DFT results

Task: estimate the r2SCAN+rVV10 result for K5Bi4RhSe2S8 in R-3m.
Answer: unit cell volume (hexagonal axes) 1546 Å³ and number of formula units Z 3

Task: estimate the DFT-r2SCAN result for PbHfGeTe₄ in #11.
Answer: unit cell volume (Z = 2) 479.9 Å³ and volume per atom 34.28 Å³

Task: estimate the DFT-r2SCAN result for Zr₆Si in #69.
Answer: volume of the conventional unit cell 3669 Å³, number of formula units Z 24 and volume per atom 21.84 Å³

Q: What does DFT-PBEsol give for LaScO₃ in #194?
A: The volume of the unit cell is 147.6 Å³ and the number of atoms in the cell is 10.

Q: What does MACE-MPA-0 (machine-learned potential) give for Lu₂Si₃O₉ in #193?
A: The volume of the unit cell (28 atoms) is 365.3 Å³.

Task: estimate the PBE+D3(BJ) result for HfSSe in #12.
Answer: cell volume V (12 atoms) 276.3 Å³

Q: What does DFT-r2SCAN give for LiPdAs in P63/mmc?
A: The cell volume V (Z = 2) is 90.90 Å³ and the volume per atom is 15.15 Å³.

Q: What does PET-MAD-S 1.6 (machine-learned potential) give for CoAuSe4 in P21/c?
A: The volume of the conventional unit cell is 234.4 Å³ and the number of atoms in the cell is 12.

Q: What does r2SCAN+rVV10 give for PtPoO4 in P2/c?
A: The volume of the unit cell (12 atoms) is 151.6 Å³.

Q: What does SevenNet-l3i5 (machine-learned potential) give for Fe₂Pt₂PdNi in #8?
A: The cell volume is 164.6 Å³ and the number of atoms in the cell is 12.

Q: What does DFT-r2SCAN give for Rh₄Pt₄In in #139?
A: The unit cell volume (Z = 2) is 270.0 Å³ and the volume per atom is 15.00 Å³.

Task: estimate the r2SCAN+rVV10 result for ottemannite Sn₂S₃.
Answer: cell volume V (20 atoms) 475.0 Å³